Simulation summary

Q: What does r2SCAN give for Ba3GaN3 (space group P63/m)?
A: The shear modulus is 22 GPa and the Young's modulus is 57 GPa.

Q: What does r2SCAN give for Hf2NiRuSb2 (space group I-42d)?
A: The shear modulus is 76.4 GPa, the Young's modulus is 196 GPa, the Poisson ratio is 0.28, the density is 10.7 g/cm³, the hydrostatic bulk modulus is 148 GPa and the universal anisotropy index is 0.00.

Q: What does r2SCAN give for GeF3 (space group R-3)?
A: The shear modulus is 16.3 GPa, the Young's modulus is 38.7 GPa, the Poisson ratio is 0.19, the density is 3.96 g/cm³, the hydrostatic bulk modulus is 18.2 GPa and the universal anisotropy index is 6.9.

Q: What does r2SCAN give for Na8Ta9N18 (space group P-31m)?
A: The shear modulus is 85 GPa and the Young's modulus is 211 GPa.

Q: What does r2SCAN+rVV10 give for C12H12CoN2O6V2 (space group P-1)?
A: The shear modulus is 11.5 GPa, the Young's modulus is 29.1 GPa, the Poisson ratio is 0.27, the density is 2.03 g/cm³, the hydrostatic bulk modulus is 15.4 GPa and the universal anisotropy index is 5.3.

Q: What does r2SCAN+U give for CsCrP2O7 (space group P21/c)?
A: The shear modulus is 49.4 GPa, the Young's modulus is 119 GPa, the Poisson ratio is 0.21, the density is 3.88 g/cm³, the hydrostatic bulk modulus is 68.0 GPa and the universal anisotropy index is 0.48.

Q: What does r2SCAN give for ScVB3 (space group Cmcm)?
A: The shear modulus is 207 GPa, the Young's modulus is 477 GPa, the Poisson ratio is 0.15, the density is 4.46 g/cm³, the hydrostatic bulk modulus is 226 GPa and the universal anisotropy index is 0.12.

Task: estimate the r2SCAN+rVV10 result for La5Te5S2 (space group C2/m).
Answer: shear modulus 23.8 GPa, Young's modulus 62.4 GPa, Poisson ratio 0.31, density 5.82 g/cm³, hydrostatic bulk modulus 55.2 GPa and universal anisotropy index 0.56